1. Hf4PtGa (P4/mcc): r²SCAN atomic volume 19.7 Å³ per atom
2. IrZnB (P21/m): r²SCAN 46 component of the elastic stiffness tensor in Voigt notation 1.8 GPa
3. Li3C2I (R3m): r²SCAN formation enthalpy -0.38 eV/atom
4. CuCrRhSe4 (Imma): r²SCAN+SOC orbital contribution to the Cu magnetic moment with spins oriented along the c axis 0.008 μB, orbital contribution to the Rh magnetic moment with spins oriented along the c axis 0.002 μB, Cu orbital moment for magnetization along the b axis 0.009 μB, Rh orbital moment for magnetization along the b axis 0.012 μB